* ordered Sn<sub>0.2</sub>Si<sub>0.8</sub>C (space group I-4, tetragonal): DFT-PBE volume of the conventional unit cell (20 atoms) 229.7 Å³, volume per atom 11.49 Å³
* InLuSrTe<sub>3</sub> (space group C2/m, monoclinic): DFT-HSE06 volume of the conventional unit cell (Z = 4) 824.2 Å³